DFT results

- Ni9SiSb2 (P4/mmm): r2SCAN ρλ product along the least favorable axis 20.9 ×10⁻¹⁶ Ω m²
- Co4ZnGa5 (P4/mmm): r2SCAN ρλ product along the least favorable axis 48.1 ×10⁻¹⁶ Ω m²